hafnium indium gallium nitride Hf6InGaN in F-43m
functional: DFT-PBEsol
unit cell volume: 663.0 Å³
number of atoms in the cell: 36

Au2AgAl in P4/mmm
functional: DFT-r2SCAN
cell volume (4 atoms): 66.73 Å³

Cs5AsSe4F2 in Amm2
functional: r²SCAN+rVV10
unit cell volume: 912.7 Å³
number of atoms in the cell: 24

bismuth tantalum oxide BiTaO4 in Pnna
functional: r²SCAN0
unit cell volume (24 atoms): 327.4 Å³

nickel gallium germanide Ni9Ga2Ge in P4/mmm
functional: DFT-r2SCAN
cell volume V: 132.8 Å³
number of formula units Z: 1

V2O5 in P21/m
functional: r²SCAN+rVV10
unit cell volume: 194.3 Å³
number of formula units Z: 2
volume per atom: 13.88 Å³

vanadium platinum silicide VPtSi in F-43m
functional: MACE-MPA-0 (machine-learned potential)
volume of the conventional unit cell: 193.8 Å³
number of atoms in the cell: 12

Ga3N2As in P63mc
functional: DFT-r2SCAN
unit cell volume (Z = 2): 176.3 Å³

SmIr3B in Cm
functional: DFT-PBEsol
unit cell volume: 907.2 Å³
number of formula units Z: 12
volume per atom: 15.12 Å³

B2 AlSc in Pm-3m
functional: MACE-MPA-0 (a learned potential that was trained on PBE), at its own relaxed structure and not DFT's
unit cell volume: 39.10 Å³
number of formula units Z: 1

HfSSe in P21/m
functional: PBE+D3(BJ)
unit cell volume: 138.2 Å³
number of atoms in the cell: 6

potassium zinc antimonide KZn4Sb3 in P4/mmm
functional: MS0
unit-cell volume: 208.6 Å³
number of atoms in the cell: 8

potassium fluoride KF in Fm-3m
functional: PET-OMAD-S (machine-learned potential)
volume of the unit cell (8 atoms): 149.7 Å³
volume per atom: 18.71 Å³

magnesium mercury telluride Mg5HgTe6 in P3m1
functional: MACE-MPA-0 (machine-learned potential)
cell volume (12 atoms): 420.3 Å³

K2MgC2O6 in R-3m
functional: optB88-vdW
unit cell volume (hexagonal axes): 396.7 Å³
number of atoms in the cell: 33

LiMg14Hf intermetallic in Amm2
functional: PET-OMat-S (machine-learned potential)
conventional cell volume (Z = 2): 715.8 Å³

GeTe in P63mc
functional: rev-vdW-DF2
unit cell volume (Z = 2): 143.1 Å³

rock-salt NaF
functional: r²SCAN+rVV10
volume of the conventional unit cell: 95.44 Å³
number of atoms in the cell: 8
volume per atom: 11.93 Å³

lanthanum tantalum oxide LaTa2O6 in P4/mmm
functional: DFT-r2SCAN
unit cell volume (Z = 1): 125.3 Å³

Ca2OTe in Cmcm
functional: DFT-r2SCAN
cell volume V (Z = 4): 384.3 Å³

gallium bismuth arsenide Ga12BiAs11 in P3m1
functional: DFT-r2SCAN
unit cell volume (24 atoms): 562.1 Å³

Ga2In3N4As in R3m
functional: DFT (LDA)
conventional cell volume (hexagonal axes): 472.8 Å³
number of formula units Z: 3

TaSrNO2 in P4mm
functional: DFT-r2SCAN
cell volume V (Z = 1): 67.45 Å³

antiperovskite AlLu3C
functional: DFT-PBEsol
unit cell volume (5 atoms): 102.6 Å³